Calculated properties

AlRhCl6 (space group C2); r2SCAN+rVV10; unit cell volume: 350.9 Å³; number of formula units Z: 2; volume per atom: 21.93 Å³
ZnNi2Se3 (space group P-3m1); r²SCAN; unit cell volume (12 atoms): 209.6 Å³; volume per atom: 17.47 Å³
C10H12CdN10O4S2 (space group P2_1/c); r2SCAN+rVV10; unit cell volume (78 atoms): 868.9 Å³; volume per atom: 11.14 Å³
CsCl2 (space group I4/mmm); GGA-PBEsol; unit cell volume: 451.6 Å³; number of atoms in the cell: 12
YScC3N6 (space group Cm); OFR2; unit cell volume: 257.1 Å³; number of formula units Z: 2; volume per atom: 11.68 Å³
TlCa2AsTe4 (space group Cm); r2SCAN+rVV10; unit cell volume (Z = 2): 505.0 Å³
Al7As3Sb4 (space group Cm); r²SCAN; unit cell volume (28 atoms): 741.3 Å³; volume per atom: 26.47 Å³
ZnCrF6 (space group R-3); HSE; unit cell volume (hexagonal axes): 308.7 Å³; number of formula units Z: 3
NaInBr4 (space group P3m1); DFT-LDA; unit cell volume: 154.3 Å³; number of atoms in the cell: 6
double perovskite barium yttrium tantalate (space group Fm-3m); GGA-PBE; unit cell volume (Z = 4): 617.7 Å³
MgZn3S4 (space group P-4m2); GGA-PBEsol; unit cell volume: 160.0 Å³; number of atoms in the cell: 8
K2Mg3Ga3 (space group R3m); PET-MAD-S 1.6 (machine-learned potential); unit cell volume (hexagonal axes, 24 atoms): 560.4 Å³